Computed values

With DFT-r2SCAN, we obtain for ordoñezite (zinc antimonate) an rms thermal displacement of Zn atoms parallel to c at 298 K of 0.060 Å, an rms thermal displacement of Zn atoms normal to the c axis at 298 K of 0.080 Å, an rms thermal displacement of Sb atoms parallel to c at 298 K of 0.047 Å, an rms thermal displacement of Sb atoms normal to the c axis at 298 K of 0.054 Å, an rms thermal displacement of O atoms parallel to c at 298 K of 0.064 Å and an rms thermal displacement of O atoms normal to the c axis at 298 K of 0.078 Å.
With DFT-r2SCAN, we obtain for Sr3In8Sn3 [Immm] a bare intraband plasma frequency ħω_p of 3.67 eV, a lowest bare plasma energy over all polarisations of 3.14 eV, a first (lowest) plasmon energy of 11.23 eV, a −ε1/ε2 at 633 nm of 0.32, a solar absorptance of an opaque sample of 31 % and a visible transmittance T_vis at a film thickness of 10 nm of 16 %.
With PBEsol+DMFT, we obtain for D019 MoCo3 [P63/mmc] a long-time d-shell moment in the paramagnet (maximum over sites) of 0.235 Bohr magnetons and an instantaneous d-shell moment (maximum over sites) of 1.766 Bohr magnetons.
With DFT-r2SCAN, we obtain for monoclinic CsLa4Ni9ZnGe10 [#9] a formation enthalpy of -0.58 eV atom⁻¹.